With r2SCAN+rVV10, we obtain for Li2Mn(OH)6 (space group No. 146) (remark: the magnetic order is undecided) a net magnetic moment of 3.0 μB per formula unit.
With LDA, we obtain for TlSb2O6 (space group No. 162) a total magnetic moment per formula unit of 0.00 μB.
With r2SCAN, we obtain for Mo3In (space group No. 223) a magnetic moment of 0.00 μB per formula unit.
Calculations on MnCuAu (space group I4mm) with r2SCAN yield a magnetic moment of 4.09 μB per formula unit.
With r2SCAN, we obtain for LiBeSnPN4 (space group No. 7) a magnetic moment per formula unit of 0.00 μB.
With PBE+U, we obtain for barium monoferrite (space group No. 8) a total magnetic moment of 0.00 μB per formula unit.
Calculations on CsRb2TiCl6 (space group No. 59) with r2SCAN+U+rVV10 yield a total magnetic moment of 1.0 μB per formula unit.
With PBE, we obtain for monoclinic Cr3S4 (remark: other calculations of this phase find no net moment) a magnetic moment per formula unit of 9.55 μB.
Calculations on Y2Sc2O (space group No. 123) with r2SCAN yield a total spin moment per formula unit of 0.00 μB.
Calculations on KMoS2 (space group No. 10) with r2SCAN yield a total magnetic moment of 0.00 μB/formula unit.
Calculations on SrIn2 (space group No. 194) with r2SCAN+rVV10 yield a magnetic moment per formula unit of 0.00 μB.
Calculations on Ta6MnRu (space group No. 139) with r2SCAN yield a net moment of 0.00 μB/formula unit.
With HSE06, we obtain for La2CdO4 (space group No. 12) a total spin moment of 0.00 μB/formula unit.
With r2SCAN, we obtain for V2FeIr (space group No. 49) a magnetic moment of 2.54 μB/formula unit.
Calculations on K6YBi3 (space group No. 44) with r2SCAN+rVV10 yield a magnetic moment of 0.00 μB/formula unit.
Calculations on rutile-type nickelous fluoride with RPBE (remark: not the ground state) yield a M_tot of 2.00 μB per formula unit.
Calculations on CoTh2N3 (space group No. 71) with r2SCAN+rVV10 yield a total spin moment of 0.00 μB per formula unit.
Calculations on Sr3Ir4Ga4 (space group No. 217) with PBEsol yield a total magnetic moment per formula unit of 0.00 μB.
Calculations on YCo2GeC (space group Cmcm) with r2SCAN yield a net magnetic moment of 0.00 μB/formula unit.
Calculations on Ti4ON3 (space group Pm-3m) with r2SCAN yield a magnetic moment of 0.00 μB/formula unit.
Calculations on Fe4Al3 (space group No. 139) with OFR2 (remark: other calculations of this phase find no net moment) yield a total magnetic moment of 8.71 μB/formula unit.
Calculations on Tm2SnTe (space group No. 141) with r2SCAN+rVV10 (remark: 4f moments left out) yield a total magnetic moment of 0.00 μB/formula unit.
With r2SCAN, we obtain for caesium hexafluoroplatinate(IV) (space group No. 164) a net moment m per formula unit of 0.00 μ_B.
With r2SCAN, we obtain for Mn3InC (space group Pm-3m) (remark: other calculations of this phase find no net moment) a total magnetic moment of 9.92 μB per formula unit.